Calculated properties

r²SCAN+rVV10 predicts that H5BNCl (Cmc2_1, #36) has an electron band mass of 1.10 m0.
r²SCAN+rVV10 predicts that Ca2P2S6 (C2/m, #12) has an electron band mass of 0.77 m0.
r²SCAN+rVV10 gives KS6Br (P-1, #2) an electron band mass of 1.20 m0.
rVV10 predicts that C5Cl3MnO5Sn (P21/c) (-2% biaxial strain in the (001) plane) has an electron band mass of 1.76 m0.
r²SCAN+rVV10 predicts that n-decane (C10H22) has an electron band mass of 2.70 m0.
HLE16 gives C3BrN (P2_1/m, #11) (under 3 GPa pressure) an electron band mass of 1.35 m0.
DFT-PBEsol gives Mg2ZnCdSeTe3 (Pm, #6) an electron band mass of 0.13 m0.
DFT-r2SCAN gives LuGaTeO6 (P312) an electron band mass of 0.44 m0.
DFT-r2SCAN gives SrPdO3 (C222_1, #20) an electron band mass of 1.40 m0.
r²SCAN+rVV10 gives C16H12Cl2O3 (Cc, #9) an electron band mass of 11.00 m0.
DFT-r2SCAN gives TlPrMo2O8 (Pbcn, #60) an electron band mass of 2.00 m0.
r²SCAN+rVV10 gives Ba2BeZrS5 (Cmc2_1, #36) an electron band mass of 0.59 m0.
TASK gives NbPtGa (F-43m, #216) an electron band mass of 0.16 m0.
DFT-r2SCAN predicts that YGeS3 (P21/c) has an electron band mass of 1.80 m0.
DFT-HSE06 gives Sc4In3N7 (R3m, #160) an electron band mass of 0.55 m0.
DFT-r2SCAN predicts that HoCrO4F (C2/m, #12) has an electron band mass of 2.20 m0.